Within r2SCAN+rVV10 with HSE06 band edges, Fm-3m MgO(100) on Fm-3m NaBr(100), fit 2 is found to have a valence offset (film less substrate) of 0.600 eV and a conduction offset (film less substrate) of 1.96 eV.
Cu$_2$Se$_3$O$_6$ in P$\bar{1}$ was studied in r2SCAN+rVV10, where its shear modulus equals 12.4 GPa, its Young's modulus equals 32.3 GPa, its Poisson ratio equals 0.30, its density equals 4.54 g/cm³, its hydrostatic bulk modulus equals 24.7 GPa and its universal anisotropy index equals 2.6.
Ca3SbAs in Cmce was studied in r2SCAN+rVV10, where its mean Bader charge (Ca) equals 1.38 e, its mean Bader charge (Sb) equals -2.06 e and its mean Bader charge (As) equals -2.07 e.
Within r2SCAN with HSE06 band edges, the B$_\text{N}$ defect in cubic boron nitride (in the growth that favours it most) is found to have a formation energy with Fermi level at valence band top (charge +2) of 3.33 eV, a formation energy with Fermi level at valence band top (charge +1) of 3.87 eV, a formation energy with Fermi level at valence band top (charge 0) of 5.47 eV, a formation energy with Fermi level at valence band top (charge -1) of 8.03 eV and a formation energy with Fermi level at valence band top (charge -2) of 12.08 eV.